Calculated properties

Pd$_{2}$PtGa (#123) / r2SCAN meta-GGA / DOS at the Fermi level 0.90 per eV per atom
Mn$_{5}$S$_{6}$ (#12) / r2SCAN meta-GGA / DOS at the Fermi level 0.29 per eV per atom
RbPdH$_{3}$ (#194) / r2SCAN meta-GGA / DOS at the Fermi level 0.091 per eV per atom
Sc2Rh2Ga3Ge (Cm) / r2SCAN meta-GGA / DOS at the Fermi level 0.48 per eV per atom
KPb2OsO6 (P21/c) / r2SCAN meta-GGA / DOS at the Fermi level 0.17 per eV per atom
Ba$_{3}$Pt$_{2}$Ag$_{3}$ (#63) / r2SCAN meta-GGA / DOS at the Fermi level 0.27 per eV per atom
Ca$_{3}$MgPd$_{4}$ (#123) / r2SCAN meta-GGA / DOS at the Fermi level 0.39 per eV per atom
Ti2V4C3S3 (C2/c) / r2SCAN meta-GGA / DOS at the Fermi level 0.42 per eV per atom
Ba$_{2}$Cu$_{3}$AgAs$_{4}$ (#115) / r2SCAN meta-GGA / DOS at the Fermi level 0.41 per eV per atom
CaMgAu$_{5}$ (#119) / r2SCAN meta-GGA / DOS at the Fermi level 0.32 per eV per atom
Y3Mg3IrCuZn (P-6) / r2SCAN meta-GGA / DOS at the Fermi level 0.88 per eV per atom
Cu$_{5}$AlSi$_{2}$ (#55) / r2SCAN meta-GGA / DOS at the Fermi level 0.26 per eV per atom
NiAl$_{5}$ (#140) / r2SCAN meta-GGA / DOS at the Fermi level 0.23 per eV per atom
Pd$_{3}$Pt (#65) / r2SCAN meta-GGA / DOS at the Fermi level 1.46 per eV per atom
Ru2HfSn (P4/mmm) / r2SCAN meta-GGA / DOS at the Fermi level 0.052 per eV per atom
CaC$_{12}$ (#191) / r2SCAN+rVV10 / DOS at the Fermi level 0.19 per eV per atom